compound  symmetry  method  remark  result
Nb4VW5  P4/mmm  r2SCAN  -  unit-cell volume 163.5 Å³; number of atoms in the cell 10
La3YC  Pm-3m  PET-MAD-S 1.6 (machine-learned potential)  -  unit-cell volume 151.6 Å³; number of atoms in the cell 5; volume per atom 30.32 Å³
Cu2HgGeSeTe3  Cm  MACE-MPA-0 (machine-learned potential)  -  unit-cell volume (16 atoms) 454.9 Å³; volume per atom 28.43 Å³
Ba2Eu2Bi2O  I4/mmm  r2SCAN+rVV10  -  unit-cell volume 455.4 Å³; number of formula units Z 2
BaCuInSn  R3m  r2SCAN  -  unit-cell volume (hexagonal axes, 12 atoms) 346.2 Å³; volume per atom 28.85 Å³
cubic lead hafnium oxide  -  PBE+U  -  unit-cell volume 71.60 Å³; number of formula units Z 1
GdPtSi  I41md  r2SCAN  -  unit-cell volume 244.8 Å³; number of atoms in the cell 12
alpha-VIr  Cmmm  SevenNet-l3i5 (machine-learned potential)  doubtful: it relaxed to a cell whose proportions differ from the given one's by over 8%  unit-cell volume 111.0 Å³; number of formula units Z 4
SiB3 (triboron silicide)  Cmmm  r2SCAN  -  unit-cell volume 324.8 Å³; number of formula units Z 8
CdHg2ZnTe4  P-4m2  r2SCAN  -  unit-cell volume 268.6 Å³; number of formula units Z 1
CdGaSbSe  Pca2_1  r2SCAN+rVV10  -  unit-cell volume (16 atoms) 453.3 Å³
LaTi2Co2  I4/mmm  r2SCAN  -  unit-cell volume (Z = 2) 176.1 Å³; volume per atom 17.61 Å³
Ta2CN  Cmc2_1  PBEsol  -  unit-cell volume 174.9 Å³; number of formula units Z 4; volume per atom 10.93 Å³
InGaTlSb3  Cc  r2SCAN  -  unit-cell volume 808.1 Å³; number of atoms in the cell 24
Ga3AsBi2  P3m1  r2SCAN+D3(BJ)  -  unit-cell volume (Z = 1) 170.2 Å³; volume per atom 28.37 Å³
Ti3RhNi2  P4/mmm  PBEsol  -  unit-cell volume 81.30 Å³; number of atoms in the cell 6; volume per atom 13.55 Å³
RuIr  P4/mmm  MACE-MPA-0 (machine-learned potential)  -  unit-cell volume (Z = 1) 28.40 Å³
MgCrCo2B4  Pmmm  rVV10  -  unit-cell volume (8 atoms) 72.80 Å³
K4MnU3S12  Im-3m  r2SCAN+rVV10  -  unit-cell volume 1038 Å³; number of atoms in the cell 40; volume per atom 25.95 Å³
CsLaNb2O7  P4/mmm  r2SCAN+rVV10  -  unit-cell volume (Z = 1) 170.2 Å³; volume per atom 15.47 Å³
Yb5Pt3  P6_3/mcm  r2SCAN  -  unit-cell volume 377.1 Å³; number of formula units Z 2
LaY2B6  R-3m  r2SCAN  -  unit-cell volume (hexagonal axes, 27 atoms) 348.8 Å³; volume per atom 12.92 Å³
ZrTiO4 (zirconium titanate)  P2_1  MACE-MPA-0 (machine-learned potential)  -  unit-cell volume (12 atoms) 133.4 Å³
NiCo2(AsO4)2  C2/m  r2SCAN+U  -  unit-cell volume (26 atoms) 278.2 Å³